With r2SCAN+rVV10, we obtain for Cmc21 Si2N2O(110) on R3m Sb2TeSe2(0001) a work of separation of 0.477 J/m² and a shortest distance across of 2.64 Å.

Calculations on hexagonal Ru₇B₃(0001) on a rhombohedral bismuth selenide (0001) substrate with r2SCAN+rVV10 (remark: this method failed a lab check: work of separation) yield a work of separation of 2.20 J/m².

With r2SCAN+rVV10, we obtain for Pm-3m YMg(110) on P6/mmm YCu5(10-10) a work of separation of 2.91 J/m², a shortest distance across of 2.61 Å and a contact potential of -0.63 eV.

With r2SCAN+rVV10, we obtain for tetragonal tellurium dioxide (101) on an orthorhombic Te₂SO₇(010) substrate a work of separation of 0.171 J/m², a shortest distance across of 2.86 Å and an interface dipole of 0.514 eV.

Calculations on CsCl-type ErMg(110) on a titanium disilicide (010) (Fddd) substrate, coincidence cell 2 with r2SCAN+rVV10 yield a work of separation of 2.54 J/m², a shortest distance across of 2.61 Å and a contact potential of -0.716 eV.

With r2SCAN+rVV10, we obtain for Fm-3m Pt(100) on Fm-3m RbF(100) (remark: this method failed a lab check: work of separation) a work of separation of 0.38 J/m².

With r2SCAN+rVV10, we obtain for tetragonal HgCdTe₂(100) [zincblende (110)] on a tetragonal InGaP₂(112) [zincblende (110)] substrate a work of separation of 0.563 J/m², a shortest distance across of 2.46 Å and an interface dipole of -0.0885 eV.

With r2SCAN+rVV10, we obtain for zinc-blende boron nitride (100) on a chalcopyrite magnesium germanium arsenide (001) substrate a work of separation of 1.53 J/m², a shortest distance across of 1.95 Å and an interface dipole of 0.36 eV.

Calculations on 3C-Ag(100) on a rhombohedral cadmium cyanamide (01-12) substrate with r2SCAN+rVV10 (remark: this method failed a lab check: work of separation) yield a work of separation of 0.81 J/m².

Calculations on Pnma PrScO3(100) on Pnma YScO3(001) with r2SCAN+rVV10 yield a work of separation of 2.91 J/m², a shortest distance across of 2.04 Å and an interface dipole of 0.121 eV.

With r2SCAN+rVV10, we obtain for Pnnm CrB4(001) on F-43m CdSe(110) (remark: this method failed a lab check: work of separation) a work of separation of 1.35 J/m².

With r2SCAN+rVV10, we obtain for tetragonal Sr₂Nb₅O₉(001) on an orthorhombic lanthanum yttrium oxide (100) substrate (remark: this method failed a lab check: work of separation) a work of separation of 1.22 J/m².

With r2SCAN+rVV10, we obtain for delafossite PtCoO₂(01-12) on a hexagonal vanadium diboride (10-11) substrate a work of separation of 2.29 J/m², a shortest distance across of 1.49 Å and a contact potential of 0.22 eV.

Calculations on Re(0001) on Al2O3(0001) (corundum structure) with r2SCAN+rVV10 (remark: this method failed a lab check: a work of adhesion's change between two substrates) yield a work of separation of 1.16 J/m², a work of adhesion (at most twice the metal's surface energy) of 1.16 J/m² and a contact angle of 130 degrees.

With r2SCAN+rVV10, we obtain for α-V₃S(110) on a tetragonal TiAlN₂(110) [rock salt (100)] substrate a work of separation of 2.05 J/m², a shortest distance across of 2.04 Å and a contact potential of 1.14 eV.

With r2SCAN+rVV10, we obtain for tetragonal tin(100) on a cubic ScPt₃(100) substrate, coincidence cell 3 a work of separation of 3.21 J/m², a shortest distance across of 2.66 Å and a contact potential of -1.05 eV.

Calculations on cubic zinc telluride (110) on an orthorhombic SrCaSi(100) substrate with r2SCAN+rVV10 yield a work of separation of 1.23 J/m², a shortest distance across of 2.29 Å and an interface dipole of 2.41 eV.

With r2SCAN+rVV10, we obtain for fcc copper(100) on a tetragonal yttrium disilicide (001) substrate a work of separation of 2.73 J/m², a shortest distance across of 2.22 Å and a contact potential of 0.0445 eV.

With r2SCAN+rVV10, we obtain for hexagonal LaCu₂(10-10) on a fcc copper(111) substrate, coincidence cell 2 a work of separation of 2.93 J/m², a shortest distance across of 2.34 Å and a contact potential of -1.17 eV.

With r2SCAN+rVV10, we obtain for P63/mmc CuAlO2(10-10) on F-43m AlAs(100) a work of separation of 0.970 J/m², a shortest distance across of 1.79 Å and an interface dipole of -0.962 eV.

With r2SCAN+rVV10, we obtain for monoclinic arsenic triselenide (010) on a cubic lead selenide (110) substrate a work of separation of 0.38 J/m², a shortest distance across of 3.41 Å and an interface dipole of -0.18 eV.

With r2SCAN+rVV10, we obtain for monoclinic zirconium trisulfide (001) on a scheelite-type calcium tungstate (001) substrate a work of separation of 0.251 J/m², a shortest distance across of 3.03 Å and an interface dipole of -0.125 eV.

With r2SCAN+rVV10, we obtain for tetragonal pentatantalum trisilicide (110) on a tetragonal tellurium dioxide (110) substrate (remark: this method failed a lab check: work of separation) a work of separation of 3.89 J/m².

Calculations on cubic gallium phosphide (110) on a cubic gallium antimonide (110) substrate with r2SCAN+rVV10 yield a work of separation of 0.75 J/m², a shortest distance across of 2.39 Å and an interface dipole of 0.40 eV.